CrB-type niobium monoboride (Cmcm) was studied in DFT (r2SCAN), where its lowest optical-branch frequency at the BZ center (negative for an imaginary mode) equals 222.0 cm^-1.
KScTe2 (R-3m) was studied in DFT (LDA), where its lowest optical-branch frequency at the BZ center (negative for an imaginary mode) equals 97.18 cm^-1.
2H-carborundum ((10-10)-plane biaxial strain: -2.25%) was studied in DFT-PBE, where its lowest optical-branch frequency at the BZ center (negative for an imaginary mode) equals 256.6 cm^-1.
Within MACE-MPA-0 (machine-learned potential), B2 PdCu (uniaxially strained by +1% along [110]) is found to have a lowest optical-branch frequency at the BZ center (negative for an imaginary mode) of 192.8 cm^-1.
trigonal InBPSb (P3m1) was studied in DFT-PBEsol, where its lowest optical-branch frequency at the BZ center (negative for an imaginary mode) equals 54.30 cm^-1.